{"compound": "CaIr2GeSi", "space_group": "I4mm", "method": "r2SCAN", "remark": "metallic, and in good metals electrons carry most of the heat", "electron thermal conductivity k_e at 300 K (WF law) [W/mK]": 55, "K/μ": 1.60, "longitudinal wave velocity [km/s]": 5.05, "transverse speed of sound [km/s]": 2.95, "average sound speed v_avg [km/s]": 3.27, "Debye characteristic temperature [K]": 377, "glass limit of κ_lat [W/mK]": 0.91}